First-principles data

Within HSEsol+SOC, HfNb2C2 in Immm is found to have a conventional cell volume (Z = 2) of 135.1 Å³.

ScFeZn₁₁ in C2/m was studied in DFT-r2SCAN, where its conventional cell volume equals 378.6 Å³, its number of atoms in the cell equals 26 and its volume per atom equals 14.56 Å³.

CaMnF₆ in P312 was studied in WC, where its conventional cell volume equals 109.4 Å³ and its number of atoms in the cell equals 8.

sodium amide (NaNH₂) in C2 was studied in r2SCAN+D3, where its conventional cell volume (8 atoms) equals 77.68 Å³.